Calculated properties

PBEsol predicts that SnPaGe (space group Cmcm, #63) has a cell volume (Z = 4) of 272.0 Å³.
r2SCAN+rVV10 predicts that Ag2K2BH4 (space group R3m, #160) has a cell volume (hexagonal axes) of 471.7 Å³ and a number of atoms in the cell of 27.